Simulation summary

SCAN+rVV10 predicts that alpha-TeO2 (P41212) (+2% biaxial strain in the (001) plane) has a strong-absorption onset (α = 10 μm⁻¹) of 3.539 eV, a reflectance (589 nm) of 18.40 %, an optical constant n at 589 nm of 2.502, an imaginary refractive index (589 nm) of 0.000, an optical constant n at 193 nm of 1.808 and an imaginary refractive index (193 nm) of 1.413. When unstrained TeO2 (P41212) is measured, the refractive index is 2.26 (at 633 nm).
r²SCAN predicts that tetragonal Au2 Ca2 Sc1 (P4/mbm, #127) has a ⟨q_Bader⟩(Ca) of 1.36 e, a ⟨q_Bader⟩(Sc) of 0.93 e and a ⟨q_Bader⟩(Au) of -1.82 e.
HSE gives BaBi2S4 (Cmcm) (remark: doubtful) an imaginary refractive index (589 nm) of 0.115.
GGA-PBEsol gives cubic Ca1 Na1 P1 (F4̄3m, #216) an incompressibility of 40 GPa.
r2SCAN+U gives cubic Ag1 Cr4 Cu3 O12 (Im3̄, #204) a DOS(EF) of 0.35 per eV per atom.
revPBE predicts that cubic Eu1 Os4 Sb12 (Im3̄, #204) has a magnetic moment of 0.36 μ_B/atom. Measurements on Eu1 Os4 Sb12 (Im-3) find a saturation moment per atom of 0.353 μB (filled skutterudite, single crystal, printed per Eu).
revTPSS gives rhombohedral I1 Sb1 Sr2 (R3̄m, #166) a directional harmonic mean hole mass ⟨1/mh*⟩⁻¹ of 0.516 m0.
r²SCAN predicts that monoclinic Cu1 O6 Si2 Zn1 (C2/c, #15) has an energy above hull (E_hull) of 56 meV/atom, an atomization energy per atom of 5.42 eV atom⁻¹ and a theoretical density of 4.21 g/cm³.
r²SCAN gives tetragonal Pt1 Ru1 Sn2 Ta2 (I4̄2d, #122) a calculated Eg^dir of 1.11 eV and a calculated band gap including spin-orbit coupling of 1.00 eV.
GGA-PBEsol predicts that 10H-zinc monosulfide (P6₃mc, #186) (-2.4% biaxial strain parallel to (0001), zero out-of-plane strain) has a frequency of the lowest Γ-point optical mode (negative values denote imaginary frequencies) of 26.46 cm^-1, an average high-frequency dielectric constant of 6.091, a static refractive index n(0) averaged over directions of 2.468 and a birefringence Δn (ne − no) of 0.033. Experimentally, unstrained ZnS (phase not stated) has an electronic permittivity of 5.13 and a refractive index of 2.4 (Ag-activated). Experimentally, unstrained ZnS (wurtzite, P63mc) has a size of the birefringence of 0.004 (single crystal, at 1400 nm).
r2SCAN+U gives hübnerite (manganese tungsten oxide) a me*[010] of 2.0 m0, an electron effective mass me* at 8° from the (001) normal of 4.7 m0 and an electron mass 8° off the a-axis of 12 m0.
r2SCAN+rVV10 with HSE06 band edges gives cubic SrF₂(110) on top of tetragonal PbTiO₃(100) a valence-band offset (SrF₂ minus PbTiO₃) of -3.26 eV and a conduction-band offset (SrF₂ minus PbTiO₃) of 2.95 eV.
r2SCAN+U gives tetragonal chromium orthoniobate (I4₁md, #109) a C11 of 463 GPa, a C12 of 25.8 GPa, a C13 of 154 GPa, a C33 of 431 GPa, a C44 of 111 GPa and a C66 of 43.1 GPa.
r²SCAN predicts that Pd7InBi2As2 (C2/m) has a number of 4d electrons per palladium atom in filled states of 9.3, a centre of gravity of the occupied Pd 4d states with respect to the Fermi energy of -3.14 eV, a number of 5s electrons per indium atom in filled states of 1.2, a centre of gravity of the occupied In 5s states with respect to the Fermi energy of -5.94 eV, a number of 5p electrons per indium atom in filled states of 2.0 and a centre of gravity of the occupied In 5p states with respect to the Fermi energy of -3.68 eV.
r²SCAN predicts that La3Rh2Ga3 (P-62m) has a number of 4s electrons per gallium atom in filled states of 1.3, a centre of gravity of the occupied Ga 4s states with respect to the Fermi energy of -6.23 eV, a number of 4p electrons per gallium atom in filled states of 1.9 and a centre of gravity of the occupied Ga 4p states with respect to the Fermi energy of -1.81 eV.
r²SCAN gives monoclinic Na2 Pt1 Rh2 Se6 (C2/m, #12) a ⟨q_Bader⟩(Na) of 0.86 e, a ⟨q_Bader⟩(Pt) of 0.21 e, a ⟨q_Bader⟩(Rh) of 0.38 e and a ⟨q_Bader⟩(Se) of -0.45 e.
r²SCAN predicts that orthorhombic Cu1 In1 P4 (F222, #22) has a theoretical density of 4.28 g/cm³, a formation energy with respect to competing phases of 86 meV/atom and an atomization energy per atom of 3.45 eV atom⁻¹.
HSE predicts that the (001) B-ditantalum pentoxide surface (C2/c, #15) (O-terminated, with O beneath, from the bulk band edges) has a surface ionization potential of 9.05 eV.
r2SCAN with HSE06 band edges gives P on Si's site in BaSi4O9 (P321) (site 6g at 0.15 0.66 0.41, in the growth that favours it most) an E_f(q = +1, EF = E_VBM) of -2.38 eV, an E_f(q = 0, EF = E_VBM) of 3.21 eV and an E_f(q = -1, EF = E_VBM) of 7.61 eV.
r²SCAN predicts that monoclinic cesium bismuth double molybdate (P2/c, #13) has a theoretical density of 5.43 g/cm³, a formation energy with respect to competing phases of -17 meV/atom and an atomization energy per atom of 5.14 eV atom⁻¹.
r²SCAN predicts that monoclinic Ag1 Bi1 O6 Sr2 (P2₁/c, #14) has a bulk modulus −V(∂P/∂V) of 75.2 GPa.
r2SCAN+rVV10 gives orthorhombic Cs2 Gd1 Na1 P2 (Ibam, #72) a hole effective density of states (Nv) at 300 K of 3.2e+19 cm^-3, a VB1–VB2 splitting in the spin channel of the VBM of 0.29 eV and a splitting between the highest spin-up and highest spin-down valence states of 0.19 eV.
r²SCAN predicts that the (110) tetragonal Ir3 Sm5 surface (P4/ncc, #130) has a specific surface energy of 1.17 J/m2.
HSE predicts that monoclinic strontium yttrium ruthenate (P2₁/c, #14) has a calculated E_gap of 2.39 eV.